r²SCAN+rVV10 run on BaCuSb2 in P4/nmm, (102) surface finished: work function Φ = 3.9 eV
DFT (r2SCAN) run on CoNiB(101) in Fmmm, No. 69 finished: work function Φ = 4.7 eV